First-principles data

DFT (r2SCAN) run on Ca₂AuN [Cmcm] finished: conventional cell volume (16 atoms) = 313.8 Å³